DFT results

With r²SCAN, we obtain for RuAs2Te (P-1) a unit cell volume of 340.8 Å³, a number of atoms in the cell of 16 and a volume per atom of 21.30 Å³.
With HISS, we obtain for Ge3Sn3Se2Te4 (C2/m, monoclinic) a cell volume V (24 atoms) of 683.7 Å³.
Calculations on RbSrRu3RhAs4 (Pmm2, orthorhombic) with r²SCAN yield a volume of the conventional unit cell (Z = 1) of 215.3 Å³.
Calculations on Y5Sc3As4P4 (C2/m) with PET-OMAD-S (machine-learned potential) yield a cell volume V (Z = 2) of 685.9 Å³ and a volume per atom of 21.43 Å³.